{"formula": "CaMgSnSiP4", "sg": "Pc", "xc": "DFT (r2SCAN)", "cell volume V (16 atoms) [Å³]": 385.8, "volume per atom [Å³]": 24.11}
{"formula": "Cu3In3SiSe8", "sg": "P-4", "xc": "hybrid DFT (HSE06)", "unit cell volume (Z = 1) [Å³]": 375.9, "volume per atom [Å³]": 25.06}
{"formula": "B2 HfRh", "xc": "RPBE", "unit cell volume [Å³]": 35.84, "number of formula units Z": 1, "volume per atom [Å³]": 17.92}
{"formula": "Ca-Pd compound Ca2Pd3", "sg": "Cmce", "xc": "r2SCAN+rVV10", "cell volume V (20 atoms) [Å³]": 415.9}